Computed values

According to MACE-MPA-0 (machine-learned potential), PbSn2Mg2Te5 (I4mm) (+1% uniaxial strain along [110]) has a cell volume per atom of 31.5 Å3/atom.